[r2SCAN] RhNi2Al3 (space group P4/mmm): unit-cell volume (6 atoms) = 73.59 Å³
[r2SCAN] La2Co5C3 (space group P4/mbm): unit-cell volume = 275.0 Å³, number of atoms in the cell = 20, volume per atom = 13.75 Å³
[PBEsol] MnFeSi8 (space group Cmmm): unit cell volume = 282.4 Å³, number of atoms in the cell = 20
[SevenNet-l3i5 (machine-learned potential)] Cd2Mn2SeTe3 (space group P3m1): volume of the unit cell = 203.3 Å³, number of atoms in the cell = 8, volume per atom = 25.42 Å³